r2SCAN gives Hf2Pt (space group I4/mmm) (remark: metallic, and in good metals electrons carry most of the heat) a ratio of bulk to shear moduli (K/G) of 2.43, a longitudinal sound velocity vL of 3.96 km/s, a shear sound velocity of 2.04 km/s, an average speed of sound of 2.28 km/s, a T_Debye of 254 K and a lower limit of lattice thermal conductivity of 0.62 W/mK. r²SCAN+rVV10 predicts that Ba₂MgP₂ (space group Ibam) has a ratio of bulk to shear moduli (K/G) of 2.29, a longitudinal sound velocity vL of 4.21 km/s, a shear sound velocity of 2.21 km/s, an average speed of sound of 2.47 km/s, a T_Debye of 238 K and a lower limit of lattice thermal conductivity of 0.50 W/mK. r²SCAN+rVV10 predicts that C₈H₁₃NO₆ (space group P2₁) has a ratio of bulk to shear moduli (K/G) of 2.26, a longitudinal sound velocity vL of 3.96 km/s, a shear sound velocity of 2.09 km/s, an average speed of sound of 2.33 km/s, a T_Debye of 351 K and a lower limit of lattice thermal conductivity of 1.2 W/mK. r2SCAN predicts that Ba₈AuGa₂ (space group C2/m) (remark: metallic, and in good metals electrons carry most of the heat) has a ratio of bulk to shear moduli (K/G) of 1.87, a longitudinal sound velocity vL of 2.27 km/s, a shear sound velocity of 1.27 km/s, an average speed of sound of 1.41 km/s, a T_Debye of 120 K and a lower limit of lattice thermal conductivity of 0.22 W/mK. r2SCAN gives MgHf₃Ru₂ (space group P4/mmm) (remark: metallic, and in good metals electrons carry most of the heat) a ratio of bulk to shear moduli (K/G) of 1.72, a longitudinal sound velocity vL of 4.55 km/s, a shear sound velocity of 2.60 km/s, an average speed of sound of 2.89 km/s, a T_Debye of 328 K and a lower limit of lattice thermal conductivity of 0.79 W/mK. r2SCAN gives Hf₄Co₃Ir (space group R-3m) (remark: metallic, and in good metals electrons carry most of the heat) a ratio of bulk to shear moduli (K/G) of 1.98, a longitudinal sound velocity vL of 4.53 km/s, a shear sound velocity of 2.49 km/s, an average speed of sound of 2.78 km/s, a T_Debye of 325 K and a lower limit of lattice thermal conductivity of 0.82 W/mK. r2SCAN predicts that Sc₅Zr₅Bi₆ (space group Amm2) (remark: metallic, and in good metals electrons carry most of the heat) has a ratio of bulk to shear moduli (K/G) of 2.20, a longitudinal sound velocity vL of 4.05 km/s, a shear sound velocity of 2.16 km/s, an average speed of sound of 2.41 km/s, a T_Debye of 248 K and a lower limit of lattice thermal conductivity of 0.56 W/mK. r2SCAN gives Pt₆ZnGa₈ (space group R-3) (remark: metallic, and in good metals electrons carry most of the heat) a ratio of bulk to shear moduli (K/G) of 3.15, a longitudinal sound velocity vL of 4.28 km/s, a shear sound velocity of 2.02 km/s, an average speed of sound of 2.28 km/s, a T_Debye of 267 K and a lower limit of lattice thermal conductivity of 0.72 W/mK. r²SCAN+U gives FeSnWO₆ (space group C2/c) a ratio of bulk to shear moduli (K/G) of 2.06, a longitudinal sound velocity vL of 6.55 km/s, a shear sound velocity of 3.56 km/s, an average speed of sound of 3.97 km/s, a T_Debye of 527 K and a lower limit of lattice thermal conductivity of 1.5 W/mK. r2SCAN gives Sc₅MnRh₆ (space group Immm) (remark: metallic, and in good metals electrons carry most of the heat) a ratio of bulk to shear moduli (K/G) of 2.28, a longitudinal sound velocity vL of 5.60 km/s, a shear sound velocity of 2.95 km/s, an average speed of sound of 3.29 km/s, a T_Debye of 388 K and a lower limit of lattice thermal conductivity of 1.0 W/mK. r2SCAN gives La2IrAuC (space group P4/mmm) (remark: metallic, and in good metals electrons carry most of the heat) a ratio of bulk to shear moduli (K/G) of 2.52, a longitudinal sound velocity vL of 4.05 km/s, a shear sound velocity of 2.06 km/s, an average speed of sound of 2.31 km/s, a T_Debye of 244 K and a lower limit of lattice thermal conductivity of 0.57 W/mK. r²SCAN+U gives Cu₂Fe₃Nb(PO₄)₆ (space group P1) a ratio of bulk to shear moduli (K/G) of 2.65, a longitudinal sound velocity vL of 7.12 km/s, a shear sound velocity of 3.57 km/s, an average speed of sound of 4.00 km/s, a T_Debye of 517 K and a lower limit of lattice thermal conductivity of 1.5 W/mK.